Simulation summary

1. NaBaNbSe$_{4}$ [P2$_{1}$/m, no. 11]: r²SCAN+rVV10 E(VB) − E(VB−1) 0.05 eV
2. SrCa2As2 [P-3m1], holes: HSE06 + spin-orbit coupling maximum power factor per unit relaxation time (PF/τ) at 300 K 5.3 ×10¹⁰ W/(m K² s), maximum power factor per unit relaxation time (PF/τ) at 600 K 12 ×10¹⁰ W/(m K² s), maximum power factor per unit relaxation time (PF/τ) at 900 K 22 ×10¹⁰ W/(m K² s)